{"formula": "hexagonal Zn₂In₂S₅", "sg": "P6₃mc", "case": "conduction electrons", "xc": "r2SCAN+SOC", "remark": "The undoped crystal's own electrons and holes change the coefficient by 10 μV/K or more up to 10¹⁸ per cm³ at 600 K and up to 10¹⁹ at 900 K, and the second set's often at heavier doping and lower temperature too. Those values hang on the gap, and on giving electrons and holes the same relaxation time. r2SCAN usually makes a gap too narrow. HSE06 gives these bands a gap of 0.85 eV", "thermopower S with 1e+18 carriers/cm³ at 300 K [μV K⁻¹]": -284, "thermopower S with 1e+19 carriers/cm³ at 300 K [μV K⁻¹]": -121, "thermopower S with 1e+20 carriers/cm³ at 300 K [μV K⁻¹]": -28}
{"formula": "monoclinic Mg(ClO₃)₂·2H₂O", "sg": "P2₁/c", "case": "conduction electrons", "xc": "r2SCAN+SOC", "thermopower S with 1e+18 carriers/cm³ at 300 K [μV K⁻¹]": -671, "thermopower S with 1e+19 carriers/cm³ at 300 K [μV K⁻¹]": -473, "thermopower S with 1e+20 carriers/cm³ at 300 K [μV K⁻¹]": -278, "thermopower S with 1e+21 carriers/cm³ at 300 K [μV K⁻¹]": -112}
{"formula": "tetragonal BaBi₄O₆Br₂", "sg": "I4/mmm", "case": "conduction electrons", "xc": "r2SCAN+SOC", "remark": "The undoped crystal's own electrons and holes change the coefficient by 10 μV/K or more up to 10²⁰ per cm³ at 300 K, up to 10²⁰ at 600 K and up to 10²⁰ at 900 K, and the second set's often at heavier doping and lower temperature too. Those values hang on the overlap, and on giving electrons and holes the same relaxation time. r2SCAN can close a real gap", "thermopower S with 1e+18 carriers/cm³ at 300 K [μV K⁻¹]": -2, "thermopower S with 1e+19 carriers/cm³ at 300 K [μV K⁻¹]": -2, "thermopower S with 1e+20 carriers/cm³ at 300 K [μV K⁻¹]": -4, "thermopower S with 1e+21 carriers/cm³ at 300 K [μV K⁻¹]": -10}
{"formula": "rhombohedral MgAl₁₀O₁₆", "sg": "R3m", "case": "positive charge carriers (holes)", "xc": "HSE06+SOC", "remark": "The holes are so heavy that they may hop rather than move in bands, which the calculation assumes", "thermopower S with 1e+18 carriers/cm³ at 300 K [μV K⁻¹]": 740, "thermopower S with 1e+19 carriers/cm³ at 300 K [μV K⁻¹]": 541, "thermopower S with 1e+20 carriers/cm³ at 300 K [μV K⁻¹]": 343, "thermopower S with 1e+21 carriers/cm³ at 300 K [μV K⁻¹]": 147}
{"formula": "tetragonal BaAu₂F₁₂", "sg": "P4̄m2", "case": "conduction electrons", "xc": "HSE06+SOC", "thermopower S with 1e+18 carriers/cm³ at 300 K [μV K⁻¹]": -634, "thermopower S with 1e+19 carriers/cm³ at 300 K [μV K⁻¹]": -436, "thermopower S with 1e+20 carriers/cm³ at 300 K [μV K⁻¹]": -247, "thermopower S with 1e+21 carriers/cm³ at 300 K [μV K⁻¹]": -93}
{"formula": "MgSeO3·2H2O", "sg": "P21/c", "case": "electrons", "xc": "HSE06+SOC", "thermopower S with 1e+18 carriers/cm³ at 300 K [μV K⁻¹]": -599, "thermopower S with 1e+19 carriers/cm³ at 300 K [μV K⁻¹]": -402, "thermopower S with 1e+20 carriers/cm³ at 300 K [μV K⁻¹]": -213, "thermopower S with 1e+21 carriers/cm³ at 300 K [μV K⁻¹]": -73}
{"formula": "monoclinic Na₂CN₂", "sg": "C2/m", "case": "conduction electrons", "xc": "r2SCAN+SOC", "thermopower S with 1e+18 carriers/cm³ at 300 K [μV K⁻¹]": -447, "thermopower S with 1e+19 carriers/cm³ at 300 K [μV K⁻¹]": -253, "thermopower S with 1e+20 carriers/cm³ at 300 K [μV K⁻¹]": -92, "thermopower S with 1e+21 carriers/cm³ at 300 K [μV K⁻¹]": -22}
{"formula": "orthorhombic SrYAgTe₂Se", "sg": "Cmcm", "case": "positive charge carriers (holes)", "xc": "HSE06+SOC", "thermopower S with 1e+18 carriers/cm³ at 300 K [μV K⁻¹]": 411, "thermopower S with 1e+19 carriers/cm³ at 300 K [μV K⁻¹]": 228, "thermopower S with 1e+20 carriers/cm³ at 300 K [μV K⁻¹]": 101, "thermopower S with 1e+21 carriers/cm³ at 300 K [μV K⁻¹]": 25}